First-principles data

Task: estimate the DFT-r2SCAN result for Ag<sub>2</sub>Al<sub>3</sub> (I4/mmm).
Answer: conventional cell volume 167.9 Å³ and number of formula units Z 2

Q: What does DFT-PBEsol give for Ba<sub>2</sub>SnZr<sub>3</sub>O<sub>9</sub> (P4/mmm)?
A: The conventional cell volume (15 atoms) is 216.8 Å³.

Task: estimate the DFT (LDA) result for Ca<sub>3</sub>CuN<sub>2</sub>O (P4/mmm).
Answer: conventional cell volume (7 atoms) 98.74 Å³

Task: estimate the LDA+U result for ReMoO6 (Amm2).
Answer: conventional cell volume (Z = 2) 188.1 Å³ and volume per atom 11.76 Å³

Q: What does DFT-r2SCAN give for NaSn3 (I4132)?
A: The conventional cell volume is 870.4 Å³ and the number of atoms in the cell is 32.

Task: estimate the DFT-PBEsol result for BaTiSO<sub>2</sub> (P4/mmm).
Answer: conventional cell volume (Z = 1) 78.79 Å³

Task: estimate the SevenNet-l3i5 (machine-learned potential) result for CeLuGa2O6 (R32).
Answer: conventional cell volume (hexagonal axes) 346.3 Å³, number of atoms in the cell 30 and volume per atom 11.54 Å³

Task: estimate the PET-MAD-S 1.6 (machine-learned potential) result for Y<sub>3</sub>Sc<sub>4</sub>N<sub>7</sub> (R3m).
Answer: conventional cell volume (hexagonal axes, Z = 3) 534.7 Å³

Task: estimate the r2SCAN+rVV10 result for Cs<sub>2</sub>CdGeSe<sub>4</sub> (C2/c).
Answer: conventional cell volume (64 atoms) 2168 Å³

Q: What does DFT-r2SCAN give for Mg<sub>8</sub>Pd<sub>40</sub>BiSb<sub>7</sub> (I4/mmm)?
A: The conventional cell volume is 1895 Å³ and the number of atoms in the cell is 112.

Q: What does rev-vdW-DF2 give for Zr2WTe6 (C2/m)?
A: The conventional cell volume is 502.1 Å³ and the number of formula units Z is 2.

Task: estimate the DFT-r2SCAN result for Hf<sub>3</sub>Re<sub>2</sub>N (P4<sub>1</sub>32).
Answer: conventional cell volume 382.3 Å³ and number of atoms in the cell 24

Task: estimate the DFT-PBE result for La<sub>5</sub>Mg<sub>3</sub> (Cmmm).
Answer: conventional cell volume 525.1 Å³ and number of atoms in the cell 16

Task: estimate the PET-OMAD-S (machine-learned potential) result for Ga<sub>3</sub>BNAs<sub>3</sub> (Amm2).
Answer: conventional cell volume 275.0 Å³ and number of atoms in the cell 16

Q: What does DFT-PBEsol give for TlPF6 (R-3)?
A: The conventional cell volume (hexagonal axes) is 358.3 Å³, the number of formula units Z is 3 and the volume per atom is 14.93 Å³.

Q: What does DFT-r2SCAN give for Cu2Co2Al7 (C2/m)?
A: The conventional cell volume is 291.6 Å³ and the number of atoms in the cell is 22.

Q: What does DFT-r2SCAN give for YSc2O4 (Cmcm)?
A: The conventional cell volume is 331.8 Å³ and the number of formula units Z is 4.

Task: estimate the MS-B86bl result for Ta<sub>4</sub>GaGe (I422).
Answer: conventional cell volume 199.4 Å³, number of atoms in the cell 12 and volume per atom 16.61 Å³

Q: What does MS1 give for Nb<sub>2</sub>TiSiC<sub>4</sub> (P3m1)?
A: The conventional cell volume is 103.6 Å³, the number of formula units Z is 1 and the volume per atom is 12.95 Å³.

Q: What does DFT-PBE give for C15 CaPd<sub>2</sub> (Fd-3m)?
A: The conventional cell volume is 469.2 Å³ and the number of formula units Z is 8.

Task: estimate the MACE-MPA-0 (machine-learned potential) result for FeCoNi<sub>2</sub>Pt<sub>4</sub> (I4/mmm).
Answer: conventional cell volume (16 atoms) 218.3 Å³

Task: estimate the DFT-PBEsol result for Zn4Se2STe (Cm).
Answer: conventional cell volume 366.0 Å³, number of atoms in the cell 16 and volume per atom 22.87 Å³

Q: What does rigid-ion Morse (force field) give for scheelite ZrGeO<sub>4</sub>?
A: The conventional cell volume (Z = 4) is 252.9 Å³.

Task: estimate the SCAN result for NbRuSi (P-6m2).
Answer: conventional cell volume (Z = 1) 44.06 Å³